formula	symmetry	theory	result
Co2Fe5	No. 12	r²SCAN+SOC	magnetic anisotropy ΔE 0.015 meV per magnetic atom; μ₀H_K 0.21 T; magnetic hardness parameter 0.20; theoretical (BH)_max 378 kJ/m³; μ₀M_spin 2.49 T
MnPS	No. 31	r²SCAN+SOC	magnetic anisotropy ΔE 0.10 meV per magnetic atom